Calculated properties

CuLa<sub>4</sub>LiO<sub>8</sub> in Cmmm, (131) face, top layer half a layer of O, then 2 La, from the bulk band edges / r²SCAN / surface ionization energy 5.5 eV